Computed values

crystal  symmetry  method  current-weighted electron mean free path at 300 K [nm]  transport spin polarization P (majority minus minority) [%]
CaCu5-type YFe5  P6/mmm  PBEsol  6.3  5